{"compound": "aluminium antimonide", "space_group": "Cmcm", "method": "HSE", "cell volume V (Z = 4) [Å³]": 187.2}
{"compound": "CoPd3", "space_group": "I4/mmm", "method": "MACE-MPA-0 (machine-learned potential)", "unit cell volume (8 atoms) [Å³]": 116.3}
{"compound": "MgGaB4", "space_group": "P6/mmm", "method": "PET-MAD-S 1.6 (machine-learned potential)", "unit cell volume [Å³]": 55.59, "number of atoms in the cell": 6}
{"compound": "CsCl-type barium monosulfide", "method": "GGA-PBEsol", "volume of the conventional unit cell [Å³]": 54.08, "number of formula units Z": 1}
{"compound": "LaMgRh", "space_group": "Pnma", "method": "r²SCAN", "cell volume [Å³]": 270.7, "number of atoms in the cell": 12, "volume per atom [Å³]": 22.56}
{"compound": "Cd3Hg2Se3TeS", "space_group": "Cm", "method": "r²SCAN", "unit cell volume [Å³]": 592.4, "number of formula units Z": 2, "volume per atom [Å³]": 29.62}
{"compound": "CuAuBiSn2", "space_group": "P3m1", "method": "TM", "remark": "doubtful: the cell isn't fully relaxed", "volume of the conventional unit cell [Å³]": 114.3, "number of atoms in the cell": 5, "volume per atom [Å³]": 22.86}
{"compound": "TaRhPdZn", "space_group": "I-4m2", "method": "r²SCAN", "conventional cell volume [Å³]": 118.2, "number of formula units Z": 2}
{"compound": "Au2PdIn", "space_group": "I4/mmm", "method": "HSE", "cell volume V (Z = 2) [Å³]": 140.7}
{"compound": "Sr2Si3Al5", "space_group": "P-4m2", "method": "GGA-PBEsol", "unit-cell volume [Å³]": 207.0, "number of formula units Z": 1}
{"compound": "lanthanum indium oxide", "space_group": "P3m1", "method": "SevenNet-0 (machine-learned potential)", "unit cell volume (5 atoms) [Å³]": 76.11, "volume per atom [Å³]": 15.22}
{"compound": "TiMnPt2", "space_group": "I4/mmm", "method": "r²SCAN", "cell volume [Å³]": 119.7, "number of formula units Z": 2}
{"compound": "calcium trisulfide", "space_group": "Aea2", "method": "GGA-PBEsol", "unit cell volume [Å³]": 340.3, "number of atoms in the cell": 16}
{"compound": "InGa3BAs5", "space_group": "R3m", "method": "GGA-PBEsol", "unit-cell volume (hexagonal axes, Z = 3) [Å³]": 657.5}
{"compound": "Zn2SeTe", "space_group": "Pmc21", "method": "MACE-MPA-0 (machine-learned potential)", "unit-cell volume [Å³]": 213.3, "number of formula units Z": 2}
{"compound": "LaTeSe2O", "space_group": "P4/nmm", "method": "r²SCAN", "unit-cell volume (Z = 2) [Å³]": 239.3}
{"compound": "Tl4UO5", "space_group": "I4/m", "method": "r²SCAN", "volume of the conventional unit cell (Z = 2) [Å³]": 393.4}
{"compound": "Mn3Co3Ga2", "space_group": "Pmmm", "method": "r²SCAN", "unit cell volume [Å³]": 102.1, "number of formula units Z": 1, "volume per atom [Å³]": 12.76}
{"compound": "Ta2VO6", "space_group": "P42/mnm", "method": "PBE0", "volume of the conventional unit cell [Å³]": 208.4, "number of formula units Z": 2}
{"compound": "VSn2", "space_group": "I4/mcm", "method": "GGA-PBEsol", "unit cell volume (Z = 4) [Å³]": 235.4, "volume per atom [Å³]": 19.62}
{"compound": "Li3CuFe2O6", "space_group": "C2/m", "method": "r2SCAN+U", "conventional cell volume (24 atoms) [Å³]": 214.8}
{"compound": "Ti2Sn", "space_group": "P63/mmc", "method": "HISS", "conventional cell volume (Z = 2) [Å³]": 106.4}
{"compound": "Ba3SrSi8", "space_group": "R32", "method": "PET-OMAD-S (machine-learned potential)", "unit cell volume (hexagonal axes) [Å³]": 874.2, "number of formula units Z": 3, "volume per atom [Å³]": 24.28}
{"compound": "rocksalt baria", "space_group": "Fm-3m", "method": "PBE+D3(BJ)", "volume of the conventional unit cell [Å³]": 171.5, "number of formula units Z": 4}